First-principles data

- La5 S12 U2 (No. 12): r2SCAN+rVV10 ΔE_hull 97 meV per atom, cohesion energy 5.89 eV per atom, Fermi-level density of states 0.08 per eV per atom, bare linear specific-heat coefficient γb 3.4 mJ/(mol K²), D_calc 4.94 g/cm³, SOC-corrected formation energy -2.213 eV per atom
- Mg8In (I4/mmm): r²SCAN ΔE_hull 10 meV per atom, cohesion energy 1.83 eV per atom, Fermi-level density of states 0.36 per eV per atom, bare linear specific-heat coefficient γb 7.65 mJ/(mol K²), D_calc 2.54 g/cm³
- Fe2 Ge1 Mn1 (No. 216): r²SCAN ΔE_hull 78 meV per atom, cohesion energy 4.15 eV per atom, Fermi-level density of states 0.57 per eV per atom, bare linear specific-heat coefficient γb 5.36 mJ/(mol K²), D_calc 7.87 g/cm³
- Ca3Pd4Ga7 (C2/m): r²SCAN ΔE_hull 34 meV per atom, cohesion energy 3.72 eV per atom, Fermi-level density of states 0.34 per eV per atom, bare linear specific-heat coefficient γb 11.3 mJ/(mol K²), D_calc 6.63 g/cm³
- Mg1 Pt2 Sr1 Zn2 (No. 164): r²SCAN ΔE_hull 0.0 meV per atom, cohesion energy 3.71 eV per atom, Fermi-level density of states 0.34 per eV per atom, bare linear specific-heat coefficient γb 4.74 mJ/(mol K²), D_calc 8.82 g/cm³, SOC-corrected formation energy -0.705 eV per atom
- Mg1 Ni9 Zr2 (No. 123): r²SCAN ΔE_hull 50 meV per atom, cohesion energy 4.87 eV per atom, Fermi-level density of states 0.39 per eV per atom, bare linear specific-heat coefficient γb 11.0 mJ/(mol K²), D_calc 8.17 g/cm³
- ScZrS (P4/nmm): r²SCAN ΔE_hull 83 meV per atom, cohesion energy 5.56 eV per atom, Fermi-level density of states 0.79 per eV per atom, bare linear specific-heat coefficient γb 5.61 mJ/(mol K²), D_calc 4.64 g/cm³
- Bi4 Sr3 (No. 63): r2SCAN+rVV10 ΔE_hull 29 meV per atom, cohesion energy 3.16 eV per atom, Fermi-level density of states 0.27 per eV per atom, bare linear specific-heat coefficient γb 4.55 mJ/(mol K²), D_calc 7.35 g/cm³, SOC-corrected formation energy -0.868 eV per atom
- Tb2Fe12P7 (Pm): r²SCAN ΔE_hull 35 meV per atom, Fermi-level density of states 0.47 per eV per atom, bare linear specific-heat coefficient γb 23.1 mJ/(mol K²), D_calc 7.41 g/cm³, total magnetic moment μ_tot excluding 4f electrons 4.16 μB per formula unit
- K5 O6 Po1 (No. 12): r²SCAN ΔE_hull 58 meV per atom, cohesion energy 3.28 eV per atom, Fermi-level density of states 0.74 per eV per atom, bare linear specific-heat coefficient γb 20.9 mJ/(mol K²), D_calc 3.82 g/cm³, SOC-corrected formation energy -1.262 eV per atom
- CaAg3Fe4O12 (Im-3): r2SCAN+U ΔE_hull 28 meV per atom, Fermi-level density of states 0.21 per eV per atom, bare linear specific-heat coefficient γb 9.8 mJ/(mol K²), D_calc 6.06 g/cm³
- SrAg2Zn10 (Fmmm): r²SCAN ΔE_hull 101 meV per atom, cohesion energy 1.81 eV per atom, Fermi-level density of states 0.37 per eV per atom, bare linear specific-heat coefficient γb 11.3 mJ/(mol K²), D_calc 7.30 g/cm³
- Ni7 Ti5 (No. 164): r²SCAN ΔE_hull 82 meV per atom, cohesion energy 5.01 eV per atom, Fermi-level density of states 0.80 per eV per atom, bare linear specific-heat coefficient γb 22.7 mJ/(mol K²), D_calc 7.03 g/cm³
- Au1 N1 Sr3 (No. 221): r2SCAN+rVV10 ΔE_hull 96 meV per atom, cohesion energy 3.54 eV per atom, Fermi-level density of states 0.49 per eV per atom, bare linear specific-heat coefficient γb 5.75 mJ/(mol K²), D_calc 5.82 g/cm³, SOC-corrected formation energy -0.655 eV per atom
- Ag1 In1 Y2 (No. 225): r²SCAN ΔE_hull 0.0 meV per atom, cohesion energy 3.87 eV per atom, Fermi-level density of states 0.60 per eV per atom, bare linear specific-heat coefficient γb 5.64 mJ/(mol K²), D_calc 6.54 g/cm³
- Rb2 S6 U2 Zn1 (No. 12): r2SCAN+rVV10 ΔE_hull 99 meV per atom, cohesion energy 4.58 eV per atom, Fermi-level density of states 0.17 per eV per atom, bare linear specific-heat coefficient γb 4.3 mJ/(mol K²), D_calc 4.76 g/cm³, SOC-corrected formation energy -1.515 eV per atom
- Al4 Mn1 Ru5 (No. 123): r²SCAN ΔE_hull 25 meV per atom, cohesion energy 5.51 eV per atom, Fermi-level density of states 0.62 per eV per atom, bare linear specific-heat coefficient γb 14.6 mJ/(mol K²), D_calc 8.37 g/cm³
- Ba3 Fe1 O6 Sb2 (No. 12): r2SCAN+U ΔE_hull 140 meV per atom, Fermi-level density of states 0.19 per eV per atom, bare linear specific-heat coefficient γb 5.4 mJ/(mol K²), D_calc 6.42 g/cm³, SOC-corrected formation energy -2.129 eV per atom
- Ba1 Fe2 In9 (No. 191): r²SCAN ΔE_hull 95 meV per atom, cohesion energy 2.87 eV per atom, Fermi-level density of states 0.32 per eV per atom, bare linear specific-heat coefficient γb 9.1 mJ/(mol K²), D_calc 7.25 g/cm³
- VPd2Au (P4/mmm): r²SCAN ΔE_hull 11 meV per atom, cohesion energy 4.31 eV per atom, Fermi-level density of states 0.83 per eV per atom, bare linear specific-heat coefficient γb 7.80 mJ/(mol K²), D_calc 12.48 g/cm³, SOC-corrected formation energy -0.236 eV per atom
- Co2 Y2 Zn1 (No. 127): r²SCAN ΔE_hull 138 meV per atom, cohesion energy 3.93 eV per atom, Fermi-level density of states 0.84 per eV per atom, bare linear specific-heat coefficient γb 9.90 mJ/(mol K²), D_calc 6.32 g/cm³
- ScNi3Si2 (P6/mmm): r²SCAN ΔE_hull 52 meV per atom, cohesion energy 5.26 eV per atom, Fermi-level density of states 0.58 per eV per atom, bare linear specific-heat coefficient γb 8.28 mJ/(mol K²), D_calc 5.97 g/cm³
- Ni1 Pd9 Pt2 (No. 123): r²SCAN ΔE_hull 34 meV per atom, cohesion energy 4.42 eV per atom, Fermi-level density of states 1.25 per eV per atom, bare linear specific-heat coefficient γb 35.5 mJ/(mol K²), D_calc 13.24 g/cm³, SOC-corrected formation energy -0.007 eV per atom
- Co1 Cu1 La2 (No. 11): r²SCAN ΔE_hull 104 meV per atom, cohesion energy 4.13 eV per atom, Fermi-level density of states 0.68 per eV per atom, bare linear specific-heat coefficient γb 6.44 mJ/(mol K²), D_calc 7.01 g/cm³